First-principles data

Q: What does r2SCAN with HSE06 band edges give for S on F's site in CaAlSiO4F (space group C2/c) (remark: further charges may be stable)?
A: The ZPL (e⁻ capture at q = 0) is 4.36 eV, the relaxation energy for electron capture in charge state 0 is 1.61 eV, the mean phonon energy ħω for electron capture at q = 0 is 61 meV, the luminescence band maximum for radiative capture of an electron by the defect with charge 0 is 2.75 eV and the photoluminescence linewidth at 300 K for recombination of a conduction-band electron with the defect in charge state 0 is 0.81 eV.

Task: estimate the r2SCAN with HSE06 band edges result for the N$_{\mathrm{i}}$ defect in wurtzite-derived Mg$_2$PN$_3$.
Answer: charge-state transition level (1-/0) referenced to the VBM 2.12 eV, charge-state transition level (1-/0) under the CBM 2.94 eV, charge-state transition level (3-/1-) referenced to the VBM 4.42 eV and charge-state transition level (3-/1-) under the CBM 0.64 eV

Task: estimate the DFT (r2SCAN) result for Ca$_2$Sn$_3$O$_8$ (space group C2/m).
Answer: d$_{NN}$(Sn–O) 2.04 angstrom and d$_{NN}$(Ca–O) 2.31 angstrom

Task: estimate the r2SCAN+rVV10 result for GeTeSe (space group P1).
Answer: mean on-site force constant Φ$_{ii}$ of Ge 177 N/m, mean on-site force constant Φ$_{ii}$ of Te 101 N/m and mean on-site force constant Φ$_{ii}$ of Se 105 N/m

Q: What does DFT (r2SCAN) give for Na$_2$H$_2$P$_2$O$_7$ (space group Fddd)?
A: The 1s-projected electron count per H site in the occupied bands is 0.4, the normalized first moment of the occupied H 1s projected density of states about the VBM is -7.38 eV, the 3p-projected electron count per P site in the occupied bands is 1.1, the normalized first moment of the occupied P 3p projected density of states about the VBM is -5.06 eV, the 2p-projected electron count per O site in the occupied bands is 5.1 and the normalized first moment of the occupied O 2p projected density of states about the VBM is -2.60 eV.

Task: estimate the DFT (r2SCAN) result for Rb$_2$Sn(IO$_3$)$_6$ (space group R$\bar{3}$) (at 300 K).
Answer: κ$_L$ along a in a single 100 nm grain 1.1 W m-1 K-1, κ$_L$ along b in a single 100 nm grain 1.1 W m-1 K-1 and lattice thermal conductivity κ$_L$ of an individual 100 nm crystallite along the c axis 1.1 W m-1 K-1

Q: What does DFT (LDA) give for the Pb$_{\mathrm{Ag}}$ defect in a sheet of Ag$_2$HfCl$_6$ (1 in 8) (remark: doubtful: it includes the strain energy of another functional's geometry)?
A: The substitution energy is 0.14 eV.

Q: What does DFT (r2SCAN) give for Nb$_3$N$_2$ (space group R$\bar{3}$c)?
A: The density of states at the Fermi energy is 0.51 per eV per atom.

Task: estimate the hybrid DFT (HSE06) result for CaCoTe$_2$O$_8$ (space group Cmmm).
Answer: computed direct gap E$_g$^dir 2.29 eV and computed SOC-corrected band gap 1.97 eV

Q: What does hybrid DFT (HSE06) give for the (102) surface of SrPO$_3$F (strontium monofluorophosphate) (space group P2$_1$/c) (terminated by F (out of SrPO$_2$F) over SrPO$_2$ (out of SrPO$_2$F) and O, from the bulk band edges)?
A: The surface ionisation energy is 8.11 eV.

Q: What does DFT (r2SCAN) give for Ba2AuO4 (space group I4/mmm)?
A: The elastic modulus c$_{11}$ is 193 GPa, the elastic modulus c$_{12}$ is 74.3 GPa, the elastic modulus c$_{13}$ is 58.0 GPa, the elastic modulus c$_{33}$ is 205 GPa, the elastic modulus c$_{44}$ is 38.3 GPa and the elastic modulus c$_{66}$ is 39.9 GPa.

Task: estimate the G0W0 with spin-orbit coupling result for Ga$_3$Al$_2$O$_6$(AsO$_4$) (space group Pmn2$_1$).
Answer: computed bandgap 6.28 eV

Task: estimate the DFT (r2SCAN) result for Sr$_2$Au$_6$Al (space group Fm$\bar{3}$m).
Answer: d$_{NN}$(Au–Al) 2.56 angstrom and d$_{NN}$(Sr–Au) 3.29 angstrom

Task: estimate the GLLB-SC result for 2H beta-CuCNS (-1.6% uniaxial strain along [1-100]) (remark: doubtful).
Answer: m$_e$* 0.84 m_e

Task: estimate the DD-RSH-CAM result for the V$_{\mathrm{K}}$ defect in KF·2H$_2$O (space group Pmc2$_1$) (remark: further charges may be stable).
Answer: charge-state transition level (1-/0) referenced to the VBM 4.51 eV and charge-state transition level (1-/0) under the CBM 7.09 eV

Q: What does PET-MAD-S 1.6 (machine-learned potential) give for LiCu$_3$TiS$_4$ (space group P$\bar{4}$3m) (remark: without LO-TO splitting)?
A: The highest-frequency Γ mode without LO–TO splitting is 442 1/cm.